Computed values

chalcopyrite CdSnP2 (I-42d)
functional: r²SCAN+rVV10
mean energy of the filled phosphorus 3p states measured from the valence band edge: -2.64 eV

Tl$_2$AuSbBr$_6$ (P1)
functional: r²SCAN+rVV10
mean energy of the filled antimony 5s states measured from the valence band edge: -7.66 eV
number of electrons in occupied 5p states per Sb atom: 2.2
number of electrons in occupied 4p states per Br atom: 5.3
mean energy of the filled bromine 4p states measured from the valence band edge: -2.30 eV